Calculated properties

## orthorhombic Zr4CN in Imma
DFT (r2SCAN) results
modulus of rigidity (G): 53.8 GPa
Young's modulus E: 143 GPa
Poisson coefficient: 0.33
volumetric mass density: 6.43 g cm⁻³
bulk modulus of elasticity: 139 GPa
A^U: 3.5

## triclinic K6Pb2O5 in P-1
DFT (r2SCAN) results
modulus of rigidity (G): 14.4 GPa
Young's modulus E: 36.4 GPa
Poisson coefficient: 0.26
volumetric mass density: 4.09 g cm⁻³
bulk modulus of elasticity: 25.1 GPa
A^U: 0.22